Calculated properties

Q: What does r2SCAN give for NdGa2Al2 [I4/mmm]?
A: The Re(ε) at 633 nm is -4.2 and the Im(ε) at 633 nm is 26.

Q: What does HSE06 give for F7 K1 Tl2 Zn2 [I4/mmm, tetragonal]?
A: The computed E<sub>g</sub> is 5.10 eV.

Task: estimate the rVV10 result for Ge1 Sb2 Se4 [R-3m, rhombohedral] (-1.5% [0001] uniaxial strain).
Answer: lowest zone-center optical phonon frequency (negative if imaginary) -28.60 cm^-1

Q: What does r2SCAN give for Heusler ScPt<sub>2</sub>Al?
A: The unscreened Drude plasma energy is 6.45 eV, the energy of the lowest plasmon mode is 14.71 eV, the plasmonic quality factor −ε<sub>1</sub>/ε<sub>2</sub> at 633 nm is 2.1, the solar absorptance α<sub>s</sub> (opaque) is 31 %, the luminous transmittance T<sub>lum</sub> for a 10 nm thin film is 60 % and the mean imaginary part of the interband dielectric function from 800 to 2500 nm is 36.